Calculated properties

BaGeSi (space group No. 198) was studied in r2SCAN, where its main component V_zz of the EFG tensor at Ba equals 3.93 ×10²¹ V/m², its Ba quadrupolar asymmetry parameter η_Q equals 0.00, its abs(C_Q) for Ba equals 22.4 MHz, its highest pure quadrupole resonance frequency of barium equals 11.2 MHz, its main component V_zz of the EFG tensor at Ge equals -11.1 ×10²¹ V/m² and its Ge quadrupolar asymmetry parameter η_Q equals 0.00.
Br4NaSe (space group No. 2) was studied in r²SCAN+rVV10, where its main component V_zz of the EFG tensor at Na equals -0.38 ×10²¹ V/m², its Na quadrupolar asymmetry parameter η_Q equals 0.30, its abs(C_Q) for Na equals 0.959 MHz, its highest pure quadrupole resonance frequency of sodium equals 0.487 MHz, its main component V_zz of the EFG tensor at Se equals -46.3 ×10²¹ V/m² and its Se quadrupolar asymmetry parameter η_Q equals 0.05.
NiPPt (space group No. 31) was studied in r2SCAN, where its main component V_zz of the EFG tensor at Ni equals -1.17 ×10²¹ V/m², its Ni quadrupolar asymmetry parameter η_Q equals 0.31, its abs(C_Q) for Ni equals 4.60 MHz, its highest pure quadrupole resonance frequency of nickel equals 2.34 MHz, its main component V_zz of the EFG tensor at P equals -1.51 ×10²¹ V/m² and its P quadrupolar asymmetry parameter η_Q equals 0.03.
Within r2SCAN, Ga3La2 (space group No. 64) is found to have a main component V_zz of the EFG tensor at La of -3.71 ×10²¹ V/m², a La quadrupolar asymmetry parameter η_Q of 0.03, an abs(C_Q) for La of 18.5 MHz and a highest pure quadrupole resonance frequency of lanthanum of 3.96 MHz.
Within r2SCAN, CaGa2Sr (space group No. 63) is found to have a main component V_zz of the EFG tensor at Sr of -3.55 ×10²¹ V/m², a Sr quadrupolar asymmetry parameter η_Q of 0.47, an abs(C_Q) for Sr of 26.2 MHz, a highest pure quadrupole resonance frequency of strontium of 4.28 MHz, a main component V_zz of the EFG tensor at Ca of 2.00 ×10²¹ V/m² and a Ca quadrupolar asymmetry parameter η_Q of 0.01.
AgCsI3Tl (space group No. 11) was studied in r²SCAN+rVV10, where its main component V_zz of the EFG tensor at Ag equals -1.45 ×10²¹ V/m² and its Ag quadrupolar asymmetry parameter η_Q equals 0.64.
AsN3Ti4 (space group No. 194) was studied in r2SCAN, where its main component V_zz of the EFG tensor at As equals -8.44 ×10²¹ V/m², its As quadrupolar asymmetry parameter η_Q equals 0.00, its abs(C_Q) for As equals 63.5 MHz and its highest pure quadrupole resonance frequency of arsenic equals 31.7 MHz.
CGe6Ta10 (space group No. 162) was studied in r2SCAN, where its main component V_zz of the EFG tensor at Ge equals 9.25 ×10²¹ V/m², its Ge quadrupolar asymmetry parameter η_Q equals 0.84, its abs(C_Q) for Ge equals 43.9 MHz, its highest pure quadrupole resonance frequency of germanium equals 6.87 MHz, its main component V_zz of the EFG tensor at C equals -0.12 ×10²¹ V/m² and its C quadrupolar asymmetry parameter η_Q equals 0.00.
Ce2Na3S6Y (space group No. 12) was studied in r2SCAN, where its main component V_zz of the EFG tensor at Y equals 1.37 ×10²¹ V/m² and its Y quadrupolar asymmetry parameter η_Q equals 0.25.
Cr2GaSe8V2 (space group No. 44) was studied in r2SCAN, where its main component V_zz of the EFG tensor at Ga equals 0.26 ×10²¹ V/m², its Ga quadrupolar asymmetry parameter η_Q equals 0.23, its abs(C_Q) for Ga equals 1.08 MHz, its highest pure quadrupole resonance frequency of gallium equals 0.544 MHz, its main component V_zz of the EFG tensor at Cr equals 1.20 ×10²¹ V/m² and its Cr quadrupolar asymmetry parameter η_Q equals 0.46.
Within r²SCAN+rVV10, La6CBi2N (space group Fm-3m) is found to have a main component V_zz of the EFG tensor at N of 0.00 ×10²¹ V/m².
MgPt3Rh (space group No. 63) was studied in r2SCAN, where its main component V_zz of the EFG tensor at Mg equals 0.24 ×10²¹ V/m², its Mg quadrupolar asymmetry parameter η_Q equals 0.60, its abs(C_Q) for Mg equals 1.16 MHz and its highest pure quadrupole resonance frequency of magnesium equals 0.329 MHz.